r2SCAN gives Ca5Ge3 (I4/mcm) a rms displacement along one axis at 0 K (Ca) of 0.056 Å and a rms displacement along one axis at 0 K (Ge) of 0.046 Å.
r2SCAN predicts that CsCu3O2 (P-3m1) has a rms displacement along one axis at 0 K (Cs) of 0.054 Å, a rms displacement along one axis at 0 K (Cu) of 0.051 Å and a rms displacement along one axis at 0 K (O) of 0.063 Å.
r²SCAN+rVV10 predicts that K4HgSb2 (R-3m) has a rms displacement along one axis at 0 K (K) of 0.073 Å, a rms displacement along one axis at 0 K (Hg) of 0.046 Å and a rms displacement along one axis at 0 K (Sb) of 0.049 Å.
r2SCAN gives Heusler Ni2NbAl a rms displacement along one axis at 0 K (Ni) of 0.054 Å, a rms displacement along one axis at 0 K (Nb) of 0.036 Å and a rms displacement along one axis at 0 K (Al) of 0.049 Å.
r2SCAN predicts that chalcopyrite CuGaSe2 has a rms displacement along one axis at 0 K (Cu) of 0.053 Å, a rms displacement along one axis at 0 K (Ga) of 0.044 Å and a rms displacement along one axis at 0 K (Se) of 0.041 Å.
r2SCAN gives Ag6CrSiO8 (I4_1/amd) a rms displacement along one axis at 0 K (Ag) of 0.045 Å, a rms displacement along one axis at 0 K (Cr) of 0.041 Å, a rms displacement along one axis at 0 K (Si) of 0.044 Å and a rms displacement along one axis at 0 K (O) of 0.064 Å.
r2SCAN predicts that Hf2ZrNi4Sb4 (I-42m) has a rms displacement along one axis at 0 K (Hf) of 0.029 Å, a rms displacement along one axis at 0 K (Zr) of 0.034 Å, a rms displacement along one axis at 0 K (Ni) of 0.040 Å and a rms displacement along one axis at 0 K (Sb) of 0.033 Å.
r2SCAN gives PdAlCr4S8 (I-4m2) a rms displacement along one axis at 0 K (Pd) of 0.041 Å, a rms displacement along one axis at 0 K (Al) of 0.050 Å, a rms displacement along one axis at 0 K (Cr) of 0.042 Å and a rms displacement along one axis at 0 K (S) of 0.048 Å.
r²SCAN+rVV10 gives NaNdSe2 (R-3m) a rms displacement along one axis at 0 K (Na) of 0.074 Å, a rms displacement along one axis at 0 K (Nd) of 0.037 Å and a rms displacement along one axis at 0 K (Se) of 0.043 Å.
r2SCAN gives rocksalt ScS a rms displacement along one axis at 0 K (Sc) of 0.050 Å and a rms displacement along one axis at 0 K (S) of 0.047 Å.
r2SCAN predicts that YPdAs (Pnma) has a rms displacement along one axis at 0 K (Y) of 0.037 Å, a rms displacement along one axis at 0 K (Pd) of 0.043 Å and a rms displacement along one axis at 0 K (As) of 0.039 Å.
r²SCAN+U predicts that CaFeSn2O6 (P42/nmc) has a rms displacement along one axis at 0 K (Ca) of 0.051 Å, a rms displacement along one axis at 0 K (Fe) of 0.044 Å, a rms displacement along one axis at 0 K (Sn) of 0.029 Å and a rms displacement along one axis at 0 K (O) of 0.056 Å.
r2SCAN gives Hf3GeN2 (P6_3/mmc) a rms displacement along one axis at 0 K (Hf) of 0.028 Å, a rms displacement along one axis at 0 K (Ge) of 0.045 Å and a rms displacement along one axis at 0 K (N) of 0.050 Å.
r2SCAN predicts that HoIn3 (Pm-3m) has a rms displacement along one axis at 0 K (Ho) of 0.035 Å and a rms displacement along one axis at 0 K (In) of 0.041 Å.
r2SCAN gives Sr5Cu2O8 (I4/mmm) a rms displacement along one axis at 0 K (Sr) of 0.040 Å, a rms displacement along one axis at 0 K (Cu) of 0.037 Å and a rms displacement along one axis at 0 K (O) of 0.057 Å.
r2SCAN gives CuMnSnS4 (Imma) a rms displacement along one axis at 0 K (Cu) of 0.050 Å, a rms displacement along one axis at 0 K (Mn) of 0.046 Å, a rms displacement along one axis at 0 K (Sn) of 0.038 Å and a rms displacement along one axis at 0 K (S) of 0.051 Å.